First-principles data

At the r2SCAN+rVV10 shifted to the HSE06 gap level, C16H26Cl2N4O4Pt (No. 2) shows a refractive index at 7° from [001] at a wavelength of 589 nm of 1.74, a n(589 nm) at 49° from the b axis of 1.91 and a n(589 nm) at 14° from the a axis of 2.08. According to r2SCAN+U, VS3O9 (Cc) has a single-crystal elastic constant C11 of 58.0 GPa, a single-crystal elastic constant C12 of 39.8 GPa, a single-crystal elastic constant C13 of 21.1 GPa, a single-crystal elastic constant C22 of 72.4 GPa, a single-crystal elastic constant C23 of 40.5 GPa and a single-crystal elastic constant C33 of 31.9 GPa. According to DFT (r2SCAN), Tl2CrPuS4 (No. 10) has a nearest-neighbour Cr–S distance of 2.50 Å, a nearest-neighbour Pu–S distance of 2.73 Å and a nearest-neighbour Tl–S distance of 3.14 Å. According to DFT (r2SCAN), a neutral vacancy on the silicon sublattice (site 1 of 2) in ordered Sn0.2Ge0.6Si0.2 (No. 44) (30-atom supercell) has an average outward displacement of the defect's nearest neighbors of -0.094 Å and a maximum host-atom displacement of 0.206 Å.